First-principles data

## orthorhombic PuBrF2 (space group Cmcm)
r2SCAN+U results
absolute difference between majority- and minority-spin VBM energies: 1.29 eV
width of the fully spin-polarized energy window above the CBM: 1.57 eV

## Co2ScSnO6 (space group R3)
r2SCAN+U results
absolute difference between majority- and minority-spin VBM energies: 0.10 eV
width of the fully spin-polarized energy window above the CBM: 0.21 eV

## Sb2(PO4)3 (space group R-3)
DFT-r2SCAN results
absolute difference between majority- and minority-spin VBM energies: 2.55 eV
width of the fully spin-polarized energy window above the CBM: 1.78 eV

## Rb3Sr2NpO6 (space group C2/m)
r2SCAN+U results
absolute difference between majority- and minority-spin VBM energies: 1.52 eV
width of the fully spin-polarized energy window above the CBM: 0.61 eV

## orthorhombic CeP5O14 (cerium ultraphosphate) (space group Pmna)
r2SCAN+U results
absolute difference between majority- and minority-spin VBM energies: 2.91 eV
width of the fully spin-polarized energy window above the CBM: 0.87 eV

## triclinic Fe3As2O16 (space group P1)
r2SCAN+U results
absolute difference between majority- and minority-spin VBM energies: 0.03 eV
width of the fully spin-polarized energy window above the CBM: 0.11 eV

## tetragonal FeCd6O8 (space group I4/mmm)
r2SCAN+U results
absolute difference between majority- and minority-spin VBM energies: 0.09 eV
width of the fully spin-polarized energy window above the CBM: 0.32 eV

## monoclinic CuFe3P4O16 (space group Pm)
r2SCAN+U results
absolute difference between majority- and minority-spin VBM energies: 0.03 eV
width of the fully spin-polarized energy window above the CBM: 2.28 eV

## rhombohedral UTh4O10 (space group R-3m)
r2SCAN+U results
absolute difference between majority- and minority-spin VBM energies: 2.25 eV
width of the fully spin-polarized energy window above the CBM: 0.81 eV

## tetragonal VFeMgO4 (space group P41)
r2SCAN+U results
absolute difference between majority- and minority-spin VBM energies: 1.39 eV
width of the fully spin-polarized energy window above the CBM: 1.57 eV

## triclinic SrVP2O8 (space group P-1)
r2SCAN+U results
absolute difference between majority- and minority-spin VBM energies: 0.43 eV
width of the fully spin-polarized energy window above the CBM: 0.78 eV

## monoclinic LiYbP4O12 (lithium ytterbium polyphosphate) (space group C2/c)
DFT-r2SCAN results
absolute difference between majority- and minority-spin VBM energies: 0.20 eV
width of the fully spin-polarized energy window above the CBM: 5.58 eV

## monoclinic PuRb2F7 (space group C2/c)
r2SCAN+U results
absolute difference between majority- and minority-spin VBM energies: 0.37 eV
width of the fully spin-polarized energy window above the CBM: 0.97 eV

## tetragonal CoAgAsO4 (space group I-4)
r2SCAN+U results
absolute difference between majority- and minority-spin VBM energies: 0.08 eV
width of the fully spin-polarized energy window above the CBM: 0.18 eV

## Rb2Nb6VCl18 (space group R-3)
r2SCAN+U results
absolute difference between majority- and minority-spin VBM energies: 0.01 eV
width of the fully spin-polarized energy window above the CBM: 0.00 eV